NaGa₅Ti₂O₁₂ (sodium gallium titanium oxide) in No. 55 / r²SCAN / cell volume 438.8 Å³ / number of atoms in the cell 40 / volume per atom 10.97 Å³